| Compound | Space group | Functional | Remark | Result |
|---|---|---|---|---|
| Ta5W4Mo | P4/mmm | PBEsol+DMFT | - | Sommerfeld parameter γ 18.47 mJ/(mol K²) |
| KCu4As2 | R-3m | r2SCAN meta-GGA | - | energy above the ground-state hull 0.0 meV per atom; cohesive energy (E_coh) 3.39 eV per atom; total density of states (TDOS) at EF 0.28 per eV per atom; γ_band 4.62 mJ/(mol K²); ρ 5.90 g/cm^3 |
| Ru2Mo | C2/m | r2SCAN, harmonic | - | r2SCAN ratio of the top to the bottom of the first phonon gap (1 if gapless) 1; zero-point energy (ZPE) calculated with r2SCAN 32.6 meV per atom; S_vib(298 K, r2SCAN) 92.4 J/(mol K) |
| AuIr2Ba8 | C2/m | r2SCAN meta-GGA | - | energy above the ground-state hull 67 meV per atom; cohesive energy (E_coh) 3.34 eV per atom; total density of states (TDOS) at EF 0.66 per eV per atom; γ_band 17.2 mJ/(mol K²); ρ 5.26 g/cm^3; energy of formation including the spin-orbit interaction -0.229 eV per atom |
| In2Ru | Fddd | PBEsol+DMFT | - | Sommerfeld parameter γ 0.597 mJ/(mol K²) |
| amorphous Sn64Zn25Ge11 oxide | - | r2SCAN+rVV10 | a learned potential made the glass | S_vib(300 K) 2.42 k_B per atom; vibrational zero-point energy 68.1 meV per atom |
| Al2NiLa | Cmcm | r2SCAN meta-GGA | - | energy above the ground-state hull 0.0 meV per atom; cohesive energy (E_coh) 4.55 eV per atom; total density of states (TDOS) at EF 0.51 per eV per atom; γ_band 4.80 mJ/(mol K²); ρ 5.26 g/cm^3 |
| CuLaGeN | P4/nmm | r2SCAN meta-GGA | - | energy above the ground-state hull 0.0 meV per atom; cohesive energy (E_coh) 4.98 eV per atom; total density of states (TDOS) at EF 0.21 per eV per atom; γ_band 1.96 mJ/(mol K²); ρ 7.25 g/cm^3 |